Simulation summary

compound & space group & system & expt. & theory & remark & result \\
\hline
α-UCdO$_4$ & - & - & - & r²SCAN+SOC & - & harmonic mean of the directional hole effective masses 1.454 m0 \\
Mn$_3$RhPt$_4$ & Cmmm & - & - & DFT (r2SCAN) & - & μ_0M_s 0.45 T; spin polarization at the Fermi level -15 % \\
LaCrTeO$_6$ & P$\bar{3}$1c & calculated at 600 K & - & r²SCAN+U & - & 50% quantile of the κ$_L$-weighted phonon frequency distribution 73 cm⁻¹; 90% quantile of the κ$_L$-weighted phonon frequency distribution 316 cm⁻¹ \\
BaCaZnP2 & Cmc21 & - & - & HSE06 with spin–orbit coupling & - & a-axis electrical conductivity per relaxation time σ/τ of the undoped material at 600 K 8.7e-05 ×10¹⁸ per Ω m s; a-axis electrical conductivity per relaxation time σ/τ of the undoped material at 900 K 0.0078 ×10¹⁸ per Ω m s; ratio of b-axis electrical conductivity to relaxation time at 600 K without doping 1.6e-05 ×10¹⁸ per Ω m s; ratio of b-axis electrical conductivity to relaxation time at 900 K without doping 0.0014 ×10¹⁸ per Ω m s; undoped electrical conductivity over relaxation time along the c axis at 600 K 5.2e-05 ×10¹⁸ per Ω m s; undoped electrical conductivity over relaxation time along the c axis at 900 K 0.0043 ×10¹⁸ per Ω m s \\
Lu$_4$Hf$_3$O$_{12}$ & P$\bar{1}$ & missing O atom, Wyckoff site 2i, x = 0.17, y = 0.43, z = 0.57 & - & r²SCAN with HSE06 band edges & further charges may be stable & no-phonon line energy for hole trapping by the defect in charge state +1 3.80 eV; Franck–Condon shift for hole capture at charge +1 1.30 eV; mean energy of the phonons coupled to hole capture by a centre of charge +1 47 meV; lower bound on the Huang–Rhys factor S for hole capture in charge state +1 27.8; classical hole capture barrier (q = +1) 1.19 eV; emission peak energy for radiative hole capture in charge state +1 2.49 eV \\
BaNi$_2$Ge & Pmmn & - & - & DFT (r2SCAN) & - & width of the energy range where the principal components of Re ε differ in sign 0.14 eV; mean interband ε″ (800–2500 nm) 22 \\
Ca$_2$Pd$_4$SiGeBi$_2$ & Amm2 & - & - & DFT-PBEsol & - & volume 21.0 Å³/atom \\
RhRuS$_4$ & P2$_1$/c & (010) surface, terminated by 2 S, with RhRu beneath & - & DFT (r2SCAN) & - & Rh magnetic moment (topmost sites, within atomic spheres) 0.30 μB \\
CaMgVI$_6$ & P312 & (0001)-plane biaxial strain: +1% & - & rVV10 & - & maximum atom-resolved spin moment 2.735 μB; E$_{strain}$ 1.096 meV per atom; avg. in-plane stress (+ = tension) 0.485 GPa \\
CdSiP2 & I-42d & - & bulk modulus = 97 GPa (chalcopyrite) & r²SCAN+rVV10 & - & B$_0$ 86 GPa \\
SrLaMnTiO$_6$ & Pc & - & - & r²SCAN+U & - & energy above hull (E$_{hull}$) 29 meV per atom; ρ$_{calc}$ 5.86 g/cc \\
La2Zn2In & Cmmm & - & - & DFT (r2SCAN) & - & interband part of Im ε(ω) at a photon energy of 0.5 eV 58; interband part of Im ε(ω) at a photon energy of 0.75 eV 39; interband part of Im ε(ω) at a photon energy of 1 eV 26; interband part of Im ε(ω) at a photon energy of 1.25 eV 24; interband part of Im ε(ω) at a photon energy of 1.5 eV 21; interband part of Im ε(ω) at a photon energy of 2 eV 20 \\
C$_{13}$H$_{12}$O$_2$ & P$\bar{1}$ & - & - & r²SCAN+rVV10 & - & second-order elastic constant C$_{24}$ 0.2 GPa; second-order elastic constant C$_{25}$ -0.8 GPa; second-order elastic constant C$_{26}$ -1.3 GPa; second-order elastic constant C$_{34}$ 1.2 GPa; second-order elastic constant C$_{35}$ 5.3 GPa; second-order elastic constant C$_{36}$ 0.2 GPa \\
KCdNiCl$_6$ & C2 & - & - & r²SCAN+U+rVV10 shifted to the HSE06 gap & - & n(589 nm) at 22° from the a axis 1.49; refractive index n along [010] at λ = 589 nm 1.97; refractive index at 589 nm at 19° to the c axis 1.76 \\
double perovskite Sr$_2$GdNbO$_6$ & - & calculated at 300 K & - & DFT (r2SCAN) & - & median mean free path of heat-carrying phonons 18 nm; thermal-conductivity-weighted median phonon group velocity 2.7 km s⁻¹; thermal-conductivity-weighted median phonon lifetime 6.0 ps \\
alpha-BiFeO$_3$ & - & - & BiFeO3 (perovskite): saturation moment per atom = 0.01 μB (in a saturating field, 5 K, weak ferromagnetism of canted antiferromagnet, epitaxial film, SQUID magnetometry) & r²SCAN+U & - & magnetic moment per atom 0.00 μB per atom \\